Ba3LaInO6 in R-3c, (10-11) face, terminated by half a layer of BaLa over O / DFT-r2SCAN / offset of the empty surface band minimum below the bulk CBM: 1.28 eV / average surface stress (f_xx + f_yy)/2 (positive in tension): -0.2 N/m